Simulation summary

Q: What does r2SCAN+rVV10 give for NaZn2AlSe4 [I-42m]?
A: The volume of the unit cell is 387.0 Å³, the number of formula units Z is 2 and the volume per atom is 24.19 Å³.